crystal & symmetry & case & theory & RPBE energy above the lower-energy polymorph in the attempt's report [meV per atom] \\
\hline
WTe₂ (tungsten(IV) telluride) & #166 & compare: structure & RPBE against the same structure & 30 \\